When LaTe3 (Cmcm, No. 63) is calculated with r2SCAN+rVV10, the volume of the unit cell (Z = 4) is 517.3 Å³.
We ran GFN1-xTB (tight binding) on fcc Ir (Fm-3m) and found that its cell volume (4 atoms) is 60.99 Å³.
We ran DFT-PBEsol on SnPtTe4 (P2/m, No. 10) and found that its volume of the conventional unit cell is 161.6 Å³ and its number of formula units Z is 1.
We ran MS-B86bl on CaIrSn (P4/nmm) and found that its volume of the unit cell (6 atoms) is 140.2 Å³.
We ran r2SCAN+U on Y3CrO6 (R-3, No. 148) and found that its unit-cell volume (hexagonal axes) is 806.4 Å³ and its number of formula units Z is 6.
When BiScO4 (P2/c, No. 13) is calculated with DFT (r2SCAN), the cell volume V (Z = 2) is 151.4 Å³.
We ran DFT (r2SCAN) on Al2BAs3 (I-4m2, No. 119) and found that its unit-cell volume (Z = 2) is 236.4 Å³.
When Ti3Cd2C2 (R-3m, No. 166) is calculated with DFT (r2SCAN), the unit cell volume (hexagonal axes, Z = 3) is 301.8 Å³ and the volume per atom is 14.37 Å³.